DFT results

Au2Ag3Cu4 [C2/m] | r²SCAN | absorption cross section per unit volume of a small sphere in water from 400 to 700 nm 32 μm²/μm³ | absorption cross section per unit volume of a small sphere in water from 700 to 1350 nm 0.94 μm²/μm³
Sn2AgSeS3 [R-3m] | r2SCAN+rVV10 | absorption cross section per unit volume of a small sphere in water from 400 to 700 nm 6.0 μm²/μm³ | absorption cross section per unit volume of a small sphere in water from 700 to 1350 nm 1.2 μm²/μm³
AuRh3La2 [R-3m] | r²SCAN | absorption cross section per unit volume of a small sphere in water from 400 to 700 nm 13 μm²/μm³ | absorption cross section per unit volume of a small sphere in water from 700 to 1350 nm 3.4 μm²/μm³
MgFeGa [P4/nmm] | r²SCAN | absorption cross section per unit volume of a small sphere in water from 400 to 700 nm 18 μm²/μm³ | absorption cross section per unit volume of a small sphere in water from 700 to 1350 nm 6.0 μm²/μm³
CaMgCu10 [Pmmm] | r²SCAN | absorption cross section per unit volume of a small sphere in water from 400 to 700 nm 24 μm²/μm³ | absorption cross section per unit volume of a small sphere in water from 700 to 1350 nm 2.9 μm²/μm³
Pd9La2Ca [P4/mmm] | r²SCAN | absorption cross section per unit volume of a small sphere in water from 400 to 700 nm 11 μm²/μm³ | absorption cross section per unit volume of a small sphere in water from 700 to 1350 nm 5.0 μm²/μm³
MoWTeS3 [P3m1] | r2SCAN+rVV10 | absorption cross section per unit volume of a small sphere in water from 400 to 700 nm 5.2 μm²/μm³ | absorption cross section per unit volume of a small sphere in water from 700 to 1350 nm 1.2 μm²/μm³
LaYPtCu [Amm2] | r²SCAN | absorption cross section per unit volume of a small sphere in water from 400 to 700 nm 23 μm²/μm³ | absorption cross section per unit volume of a small sphere in water from 700 to 1350 nm 6.7 μm²/μm³
IrRhSr2 [Amm2] | r²SCAN | absorption cross section per unit volume of a small sphere in water from 400 to 700 nm 13 μm²/μm³ | absorption cross section per unit volume of a small sphere in water from 700 to 1350 nm 7.3 μm²/μm³
Ga3CuY [I4mm] | r²SCAN | absorption cross section per unit volume of a small sphere in water from 400 to 700 nm 11 μm²/μm³ | absorption cross section per unit volume of a small sphere in water from 700 to 1350 nm 4.6 μm²/μm³
Ga4RuSr [Pmma] | r²SCAN | absorption cross section per unit volume of a small sphere in water from 400 to 700 nm 14 μm²/μm³ | absorption cross section per unit volume of a small sphere in water from 700 to 1350 nm 6.5 μm²/μm³
InTi2ZrB [P4/mmm] | r²SCAN | absorption cross section per unit volume of a small sphere in water from 400 to 700 nm 10 μm²/μm³ | absorption cross section per unit volume of a small sphere in water from 700 to 1350 nm 3.3 μm²/μm³
In4Pd5Mn [P4/mmm] | r²SCAN | absorption cross section per unit volume of a small sphere in water from 400 to 700 nm 29 μm²/μm³ | absorption cross section per unit volume of a small sphere in water from 700 to 1350 nm 4.5 μm²/μm³
AlAu2La [Pnma] | r²SCAN | absorption cross section per unit volume of a small sphere in water from 400 to 700 nm 20 μm²/μm³ | absorption cross section per unit volume of a small sphere in water from 700 to 1350 nm 4.4 μm²/μm³
NbFe4Ru [F-43m] | r²SCAN | absorption cross section per unit volume of a small sphere in water from 400 to 700 nm 11 μm²/μm³ | absorption cross section per unit volume of a small sphere in water from 700 to 1350 nm 3.4 μm²/μm³
Ga6NiMg2 [C2/m] | r²SCAN | absorption cross section per unit volume of a small sphere in water from 400 to 700 nm 8.8 μm²/μm³ | absorption cross section per unit volume of a small sphere in water from 700 to 1350 nm 2.6 μm²/μm³
FeNiPd6 [P4/mmm] | r²SCAN | absorption cross section per unit volume of a small sphere in water from 400 to 700 nm 14 μm²/μm³ | absorption cross section per unit volume of a small sphere in water from 700 to 1350 nm 3.2 μm²/μm³
InRhNiTi [I-4m2] | r²SCAN | absorption cross section per unit volume of a small sphere in water from 400 to 700 nm 9.9 μm²/μm³ | absorption cross section per unit volume of a small sphere in water from 700 to 1350 nm 3.9 μm²/μm³
Sn6PSe3S2 [C2/m] | r2SCAN+rVV10 | absorption cross section per unit volume of a small sphere in water from 400 to 700 nm 8.4 μm²/μm³ | absorption cross section per unit volume of a small sphere in water from 700 to 1350 nm 2.6 μm²/μm³
La6As3Se2S [C2/m] | r2SCAN+rVV10 | absorption cross section per unit volume of a small sphere in water from 400 to 700 nm 9.2 μm²/μm³ | absorption cross section per unit volume of a small sphere in water from 700 to 1350 nm 23 μm²/μm³
HfPdAuIn [F-43m] | r²SCAN | absorption cross section per unit volume of a small sphere in water from 400 to 700 nm 18 μm²/μm³ | absorption cross section per unit volume of a small sphere in water from 700 to 1350 nm 5.8 μm²/μm³
SrMgGa2Si [Imm2] | r²SCAN | absorption cross section per unit volume of a small sphere in water from 400 to 700 nm 11 μm²/μm³ | absorption cross section per unit volume of a small sphere in water from 700 to 1350 nm 5.6 μm²/μm³
Ni4TmAs2 [P4_2/mnm] | r²SCAN | absorption cross section per unit volume of a small sphere in water from 400 to 700 nm 21 μm²/μm³ | absorption cross section per unit volume of a small sphere in water from 700 to 1350 nm 6.6 μm²/μm³
Y3GaN2 [P63/mmc] | r²SCAN | absorption cross section per unit volume of a small sphere in water from 400 to 700 nm 27 μm²/μm³ | absorption cross section per unit volume of a small sphere in water from 700 to 1350 nm 7.9 μm²/μm³
NiTeF2 [R-3m] | r2SCAN+U+rVV10 | absorption cross section per unit volume of a small sphere in water from 400 to 700 nm 21 μm²/μm³ | absorption cross section per unit volume of a small sphere in water from 700 to 1350 nm 0.57 μm²/μm³
ScZn2Ga [P4/mmm] | r²SCAN | absorption cross section per unit volume of a small sphere in water from 400 to 700 nm 15 μm²/μm³ | absorption cross section per unit volume of a small sphere in water from 700 to 1350 nm 6.4 μm²/μm³
LaPd2B2C [I4/mmm] | r²SCAN | absorption cross section per unit volume of a small sphere in water from 400 to 700 nm 15 μm²/μm³ | absorption cross section per unit volume of a small sphere in water from 700 to 1350 nm 13 μm²/μm³
Y2ScGaO [P4/mmm] | r²SCAN | absorption cross section per unit volume of a small sphere in water from 400 to 700 nm 19 μm²/μm³ | absorption cross section per unit volume of a small sphere in water from 700 to 1350 nm 4.2 μm²/μm³
BiY5 [Cmmm] | r²SCAN | absorption cross section per unit volume of a small sphere in water from 400 to 700 nm 19 μm²/μm³ | absorption cross section per unit volume of a small sphere in water from 700 to 1350 nm 6.2 μm²/μm³
SnCuP2 [I-42d] | r²SCAN | absorption cross section per unit volume of a small sphere in water from 400 to 700 nm 12 μm²/μm³ | absorption cross section per unit volume of a small sphere in water from 700 to 1350 nm 19 μm²/μm³
ZnHf4C3 [P6_3/mmc] | r²SCAN | absorption cross section per unit volume of a small sphere in water from 400 to 700 nm 17 μm²/μm³ | absorption cross section per unit volume of a small sphere in water from 700 to 1350 nm 6.3 μm²/μm³
SnTi4SbN2 [P-6m2] | r²SCAN | absorption cross section per unit volume of a small sphere in water from 400 to 700 nm 17 μm²/μm³ | absorption cross section per unit volume of a small sphere in water from 700 to 1350 nm 5.1 μm²/μm³